DFT results

BaCuF7Ni (space group C2)
functional: HSE06
calculated electronic band gap: 1.9 eV

TlIF4 (space group C2/c)
functional: r²SCAN
electron effective mass m*: 1.10 m0

Hf3B4 (space group Immm)
functional: r²SCAN
square root of the per-axis mean-square displacement (MSD) of Hf at 298 K: 0.046 angstrom
square root of the per-axis mean-square displacement (MSD) of B at 298 K: 0.062 angstrom

Rh3Ni2 (space group I4/mmm), neutral Ni-on-Rh antisite (next to 8 Ni and 4 Rh), 25-atom cell
functional: r²SCAN
remark: doubtful: the cells may be in different spin or electronic states, so their differences needn't come from the stated change
electronic density of states near the Fermi level (within about 0.4 eV): 1.262 states/eV per atom

EuMoO4 (space group I41/a)
functional: r²SCAN
electric field gradient Vzz at Eu: -6.19 ×10²¹ V/m²
electric field gradient asymmetry η at the europium nucleus: 0.00
magnitude of the Eu quadrupole coupling constant: 135 MHz
highest nuclear quadrupole resonance frequency of europium: 40.6 MHz
electric field gradient Vzz at Mo: 4.80 ×10²¹ V/m²
electric field gradient asymmetry η at the molybdenum nucleus: 0.00

AgO6Pd3 (space group Cmmm)
functional: r²SCAN
stiffness coefficient c44: 14.6 GPa
stiffness coefficient c55: 50.1 GPa
stiffness coefficient c66: 109 GPa

Bi2CaSb (space group P4/mmm)
functional: r²SCAN+rVV10
abs. cross section per particle volume (small sphere in water, 400–700 nm): 13 μm²/μm³
abs. cross section per particle volume (small sphere in water, 700–1350 nm): 2.5 μm²/μm³

Au2CaP (space group Cm)
functional: r²SCAN
gold 5d occupation number per atom: 9.6
centre of gravity of the occupied Au 5d states with respect to the Fermi energy: -5.06 eV
phosphorus 3p occupation number per atom: 4.2
centre of gravity of the occupied P 3p states with respect to the Fermi energy: -4.45 eV

BeCd3Se4 (space group P-43m), Li substituting for Cd, at the chemical potential limit most favorable to the defect
functional: r²SCAN+rVV10 with HSE06 band edges
remark: further charges may be stable
defect formation energy at mid-gap: 0.14 eV

CuS2Y (space group Pnma)
functional: r²SCAN
stiffness coefficient c44: 23.7 GPa
stiffness coefficient c55: 42.8 GPa
stiffness coefficient c66: 24.1 GPa

Na2SiO3 (disodium metasilicate) (space group Cmc21), mobile electrons
functional: r²SCAN + SOC
S at carrier concentration 1e+18 cm⁻³ and T = 600 K: -489 uV/K
S at carrier concentration 1e+19 cm⁻³ and T = 600 K: -293 uV/K
S at carrier concentration 1e+20 cm⁻³ and T = 600 K: -120 uV/K

Rb3PbHg2F9 (space group P-3m1)
functional: r²SCAN
E above hull: 22 meV per atom
cohesion energy: 3.26 eV atom⁻¹
calculated density: 5.78 g/cm3
formation enthalpy with spin-orbit coupling: -2.297 eV atom⁻¹

Cu3Co(PO4)4 (space group Pm), (001) surface, ending in O over P and O
functional: r²SCAN
remark: The work function lies outside the usual range, so it may be wrong
work function φ: 9.2 eV

CsCl-type CsH (space group Pm-3m), (110) surface, 7.9 Å film
functional: vdW-DF-C09
surface energy σ: 0.3 J/m2

Am3CeCr4O12 (space group Pm)
functional: HSE06
calculated direct band gap: 2.12 eV

Cu2Pd3Pt (space group Cmmm)
functional: r²SCAN
real dielectric function ε1(633 nm): -16
imaginary relative permittivity (2nk) at 633 nm: 19